## GeIrTe4 (C2/m)
r2SCAN+rVV10 results
Fermi-level DOS including spin-orbit effects: 0.40 per eV per atom

## ditungsten nitride (P6_3/mmc), dilute Ta_W
DFT (r2SCAN) results
dissolution energy at saturation: 0.93 eV
volume change: 1.9 Å³ per solute atom
maximum binding energy between the solute and a neighbouring vacancy: 0.10 eV

## Mg14ZnSb (Amm2)
DFT (r2SCAN) results
450 nm reflectance: 86 %
550 nm reflectance: 86 %
633 nm reflectance: 85 %
650 nm reflectance: 85 %

## zirconium sulfide (Zr2S3) (P2_1/m)
DFT (r2SCAN) results
shear modulus: 36.6 GPa
Young's modulus (Y): 92.2 GPa
Poisson's ratio: 0.26
density: 4.35 g/cm³
bulk modulus: 59.9 GPa
universal anisotropy index (5G_V/G_R + K_V/K_R − 6): 1.4
experiment: Zr2S3 (cubic): density = 4.29 g/cm³ (theoretical density)

## BaPtZnAl2 intermetallic (I4mm)
DFT (PBEsol) results
heat of formation: -0.56 eV/atom

## N_Si at the Ti5Si3(10-11)/Si(001) interface, 1.69×10¹⁴/cm²
hybrid DFT (HSE06) results
remark: another sort of site lies lower; the contact is strongly strained; an idealized interface; the same calculation in r2SCAN failed its lab check
energy on the substitutional site in the interior of Si relative to the main interface site: 4.57 eV
relative energy (Si site in the 3rd Si atomic layer vs. main interface site): 3.07 eV
relative energy of the impurity substituting for Si at the interface, referenced to the main interface site: 0.00 eV
energy difference ΔE (Si site in the bulk-like region of Ti5Si3 minus main interfacial site): 3.83 eV

## Pt5AgSi (P4/mmm)
DFT (r2SCAN) results
ρ (I ∥ a) at room temperature: 13 μΩ cm
electrical resistivity along the c axis at room temperature: 15 μΩ cm

## single-layer h-BN contacted by Pt3Sn(111)
r2SCAN+rVV10 results
unrelaxed work of adhesion: 0.400 J/m2
monolayer–substrate separation: 3.472 Å
contact work function: 5.244 eV
vacuum level change (sheet-covered minus bare surface): -0.601 eV